* Sr₂FeReO₆ (strontium iron rhenium oxide) [C2/m, #12]: r2SCAN+U mean Bader basin volume (Sr) 15.8 Å³, mean Bader basin volume (Fe) 8.6 Å³, mean Bader basin volume (Re) 9.2 Å³, mean Bader basin volume (O) 12.5 Å³
* ZrI₃ (zirconium iodide) [Pmmn, #59]: r2SCAN+rVV10 density 5.11 g/cm³, energy above competing phases -57 meV/atom, cohesive energy 3.70 eV/atom [experimental value: ZrI3 (phase not stated): density 5.18 g/cm³]
* Y₂Au₅Si₃ (yttrium gold silicide) [Cmc2₁, #36]: DFT (r2SCAN) states at the Fermi level 0.23 per eV per atom
* AgBiPdF₆ (silver bismuth palladium fluoride) [P4₂nm, #102]: DFT (r2SCAN) volume 16.5 Å³ per atom
* Al1 Fe1 Mn1 Mo1 V1 [R3m, #160]: r2SCAN with spin–orbit coupling orbital moments (spins along c, V) -0.020 μB, orbital moments (spins along a, V) -0.018 μB
* orthorhombic SrSnO₃ [Pnma, #62]: DFT (r2SCAN) bulk modulus 162 GPa
* Cl4 H1 Tl3 [Pmn2₁, #31]: r2SCAN+rVV10 energy above hull 44 meV/atom, cohesive energy 2.86 eV/atom, density 5.81 g/cm³, formation energy with spin-orbit coupling -0.965 eV/atom
* intermetallic ScZrSn [I4mm, #107]: DFT-PBEsol lowest optical phonon at the zone centre (negative if imaginary) 158.0 cm⁻¹